DFT results

compound	symmetry	theory	result	observed
rhombohedral InTi4Te8 (indium titanium telluride)	R3m	r2SCAN+rVV10	hull distance 19 meV atom⁻¹; cohesive energy 4.03 eV atom⁻¹; crystallographic density Dx 5.94 g cm⁻³; heat of formation with spin-orbit effects included -0.762 eV atom⁻¹	-
monoclinic Rb2La2US6 (rubidium lanthanum uranium sulfide)	C2/m	r2SCAN+rVV10	hull distance 46 meV atom⁻¹; cohesive energy 5.20 eV atom⁻¹; crystallographic density Dx 4.14 g cm⁻³; heat of formation with spin-orbit effects included -2.062 eV atom⁻¹	-
triclinic K2FeCr2O8·2H2O	P-1	r2SCAN+U	hull distance 22 meV atom⁻¹; crystallographic density Dx 2.85 g cm⁻³	-
NbI4	Cmc21	r2SCAN+rVV10	hull distance 0.0 meV atom⁻¹; cohesive energy 3.09 eV atom⁻¹; crystallographic density Dx 5.52 g cm⁻³; heat of formation with spin-orbit effects included -0.562 eV atom⁻¹	density = 5.6 g/cm³ (orthorhombic, 298 K), formation enthalpy = -260 kJ/mol
monoclinic RbCuMgCl6 (rubidium copper magnesium chloride)	C2	r2SCAN+rVV10	hull distance 87 meV atom⁻¹; cohesive energy 3.11 eV atom⁻¹; crystallographic density Dx 2.61 g cm⁻³	-
orthorhombic SrCaHf2O6 (strontium calcium hafnium oxide)	Pmc21	r²SCAN	hull distance 10 meV atom⁻¹; cohesive energy 7.01 eV atom⁻¹; crystallographic density Dx 7.31 g cm⁻³; heat of formation with spin-orbit effects included -3.640 eV atom⁻¹	-
triclinic C10H12ClNO3S	P-1	r2SCAN+rVV10	hull distance 245 meV atom⁻¹; cohesive energy 4.66 eV atom⁻¹; crystallographic density Dx 1.55 g cm⁻³	-
trigonal KHgRuCl6 (potassium mercury ruthenium chloride)	P312	r2SCAN+rVV10	hull distance 37 meV atom⁻¹; cohesive energy 2.95 eV atom⁻¹; crystallographic density Dx 3.71 g cm⁻³; heat of formation with spin-orbit effects included -1.138 eV atom⁻¹	-